Calculated properties

ordered CsNaSe0.5Te0.5 (space group P4mm) by r²SCAN → unit-cell volume (6 atoms) 222.7 Å³